Task: estimate the r²SCAN result for intermetallic TaFeCoPt (Pmmm).
Answer: energy above the convex hull 150 meV/atom, cohesive energy per atom 6.06 eV/atom, density of states at the Fermi level 0.29 per eV per atom, Sommerfeld constant without mass enhancement 2.72 mJ/(mol K²), ρ_calc 15.16 g/cm^3 and ΔEf with SOC -0.310 eV/atom

Task: estimate the r²SCAN result for Ca2IrO4 (Cmmm).
Answer: energy above the convex hull 37 meV/atom, cohesive energy per atom 5.49 eV/atom, density of states at the Fermi level 0.12 per eV per atom, Sommerfeld constant without mass enhancement 2.03 mJ/(mol K²), ρ_calc 5.58 g/cm^3 and ΔEf with SOC -2.267 eV/atom

Task: estimate the r²SCAN result for intermetallic Sc2CoSn6 (Cmmm).
Answer: energy above the convex hull 28 meV/atom, cohesive energy per atom 3.88 eV/atom, density of states at the Fermi level 0.43 per eV per atom, Sommerfeld constant without mass enhancement 9.18 mJ/(mol K²), ρ_calc 7.13 g/cm^3 and ΔEf with SOC -0.289 eV/atom

Task: estimate the r²SCAN result for barium rhodium rhenium oxide (Ba4RhRe2O12) (R3m).
Answer: energy above the convex hull 0.0 meV/atom, cohesive energy per atom 5.68 eV/atom, density of states at the Fermi level 0.26 per eV per atom, Sommerfeld constant without mass enhancement 11.4 mJ/(mol K²), ρ_calc 7.42 g/cm^3 and ΔEf with SOC -2.373 eV/atom

Q: What does r²SCAN give for barium ruthenium silicide (BaRu2Si2) (Fddd)?
A: The energy above the convex hull is 0.0 meV/atom, the cohesive energy per atom is 5.51 eV/atom, the density of states at the Fermi level is 0.24 per eV per atom, the Sommerfeld constant without mass enhancement is 2.90 mJ/(mol K²) and the ρ_calc is 6.46 g/cm^3.

Q: What does r²SCAN give for intermetallic Sc4Pd2PtZn (R-3m)?
A: The energy above the convex hull is 6 meV/atom, the cohesive energy per atom is 4.83 eV/atom, the density of states at the Fermi level is 0.69 per eV per atom, the Sommerfeld constant without mass enhancement is 12.96 mJ/(mol K²), the ρ_calc is 7.54 g/cm^3 and the ΔEf with SOC is -0.891 eV/atom.

Q: What does r²SCAN give for intermetallic NbNi6Ga (P-6m2)?
A: The energy above the convex hull is 75 meV/atom, the cohesive energy per atom is 4.88 eV/atom, the density of states at the Fermi level is 0.44 per eV per atom, the Sommerfeld constant without mass enhancement is 8.24 mJ/(mol K²) and the ρ_calc is 9.25 g/cm^3.

Task: estimate the r²SCAN result for gold indium telluride (Au5InTe) (P4/mmm).
Answer: energy above the convex hull 132 meV/atom, cohesive energy per atom 3.12 eV/atom, density of states at the Fermi level 0.34 per eV per atom, Sommerfeld constant without mass enhancement 5.67 mJ/(mol K²), ρ_calc 14.08 g/cm^3 and ΔEf with SOC 0.002 eV/atom

Q: What does r2SCAN+rVV10 give for PuTl2TeSe4 (P2/m)?
A: The energy above the convex hull is 98 meV/atom, the cohesive energy per atom is 3.43 eV/atom, the density of states at the Fermi level is 0.35 per eV per atom, the Sommerfeld constant without mass enhancement is 6.64 mJ/(mol K²), the ρ_calc is 7.34 g/cm^3 and the ΔEf with SOC is -0.692 eV/atom.

Task: estimate the r²SCAN result for intermetallic ZrNiPt (Cmcm).
Answer: energy above the convex hull 61 meV/atom, cohesive energy per atom 6.15 eV/atom, density of states at the Fermi level 0.66 per eV per atom, Sommerfeld constant without mass enhancement 4.68 mJ/(mol K²), ρ_calc 12.19 g/cm^3 and ΔEf with SOC -0.809 eV/atom

Q: What does r²SCAN give for RuRh2Al8 (Immm)?
A: The energy above the convex hull is 70 meV/atom, the cohesive energy per atom is 4.83 eV/atom, the density of states at the Fermi level is 0.27 per eV per atom, the Sommerfeld constant without mass enhancement is 6.9 mJ/(mol K²) and the ρ_calc is 5.36 g/cm^3.

Q: What does r²SCAN give for intermetallic Pd4In3Al (R3)?
A: The energy above the convex hull is 38 meV/atom, the cohesive energy per atom is 4.02 eV/atom, the density of states at the Fermi level is 0.31 per eV per atom, the Sommerfeld constant without mass enhancement is 5.76 mJ/(mol K²) and the ρ_calc is 9.70 g/cm^3.

Task: estimate the r²SCAN result for intermetallic Ti3Mo2Al (P4/mmm).
Answer: energy above the convex hull 44 meV/atom, cohesive energy per atom 5.05 eV/atom, density of states at the Fermi level 0.90 per eV per atom, Sommerfeld constant without mass enhancement 12.78 mJ/(mol K²) and ρ_calc 6.27 g/cm^3

Task: estimate the r²SCAN result for lanthanum rhodium silver antimonide (La2Rh4AgSb3) (P-4m2).
Answer: energy above the convex hull 0.0 meV/atom, cohesive energy per atom 4.84 eV/atom, density of states at the Fermi level 0.43 per eV per atom, Sommerfeld constant without mass enhancement 10.2 mJ/(mol K²), ρ_calc 9.08 g/cm^3 and ΔEf with SOC -0.820 eV/atom

Task: estimate the r²SCAN result for intermetallic Rh2Pt9Au (P4/mmm).
Answer: energy above the convex hull 28 meV/atom, cohesive energy per atom 5.44 eV/atom, density of states at the Fermi level 1.15 per eV per atom, Sommerfeld constant without mass enhancement 32.4 mJ/(mol K²), ρ_calc 19.53 g/cm^3 and ΔEf with SOC 0.005 eV/atom

Task: estimate the r²SCAN result for intermetallic Pd3Cu2Au2 (C2/m).
Answer: energy above the convex hull 20 meV/atom, cohesive energy per atom 3.96 eV/atom, density of states at the Fermi level 0.34 per eV per atom, Sommerfeld constant without mass enhancement 5.60 mJ/(mol K²), ρ_calc 13.54 g/cm^3 and ΔEf with SOC -0.118 eV/atom

Task: estimate the r²SCAN result for PdGeAs4 (P2_1/c).
Answer: energy above the convex hull 81 meV/atom, cohesive energy per atom 3.37 eV/atom, density of states at the Fermi level 0.19 per eV per atom, Sommerfeld constant without mass enhancement 2.70 mJ/(mol K²) and ρ_calc 6.84 g/cm^3

Q: What does r²SCAN give for zirconium titanium arsenide (Zr3Ti4As4) (Immm)?
A: The energy above the convex hull is 96 meV/atom, the cohesive energy per atom is 5.31 eV/atom, the density of states at the Fermi level is 0.54 per eV per atom, the Sommerfeld constant without mass enhancement is 14.0 mJ/(mol K²) and the ρ_calc is 6.48 g/cm^3.

Q: What does r2SCAN+U give for silver manganese chloride (Ag5Mn2Cl12) (C2/m)?
A: The energy above the convex hull is 28 meV/atom, the density of states at the Fermi level is 0.42 per eV per atom, the Sommerfeld constant without mass enhancement is 19.0 mJ/(mol K²) and the ρ_calc is 3.96 g/cm^3.

Q: What does r2SCAN+rVV10 give for cesium lithium uranium telluride (Cs3LiU2Te6) (C2/m)?
A: The energy above the convex hull is 27 meV/atom, the cohesive energy per atom is 3.78 eV/atom, the density of states at the Fermi level is 0.21 per eV per atom, the Sommerfeld constant without mass enhancement is 5.9 mJ/(mol K²), the ρ_calc is 5.81 g/cm^3 and the ΔEf with SOC is -1.212 eV/atom.

Q: What does r²SCAN give for strontium nickel germanide (SrNi5Ge3) (Cmcm)?
A: The energy above the convex hull is 0.0 meV/atom, the cohesive energy per atom is 4.51 eV/atom, the density of states at the Fermi level is 0.48 per eV per atom, the Sommerfeld constant without mass enhancement is 10.08 mJ/(mol K²) and the ρ_calc is 7.39 g/cm^3.

Q: What does r²SCAN give for intermetallic Co2Sn (Pnma)?
A: The energy above the convex hull is 236 meV/atom, the cohesive energy per atom is 4.00 eV/atom, the density of states at the Fermi level is 0.56 per eV per atom, the Sommerfeld constant without mass enhancement is 3.93 mJ/(mol K²), the ρ_calc is 9.46 g/cm^3 and the ΔEf with SOC is 0.237 eV/atom.

Q: What does r²SCAN give for Zn3Ga (Pm-3m)?
A: The energy above the convex hull is 66 meV/atom, the cohesive energy per atom is 1.75 eV/atom, the density of states at the Fermi level is 0.28 per eV per atom, the Sommerfeld constant without mass enhancement is 2.68 mJ/(mol K²) and the ρ_calc is 7.33 g/cm^3.

Task: estimate the r2SCAN+rVV10 result for gold tin arsenide (AuSnAs) (C2).
Answer: energy above the convex hull 24 meV/atom, cohesive energy per atom 3.53 eV/atom, density of states at the Fermi level 0.014 per eV per atom, Sommerfeld constant without mass enhancement 0.09 mJ/(mol K²), ρ_calc 8.86 g/cm^3 and ΔEf with SOC -0.090 eV/atom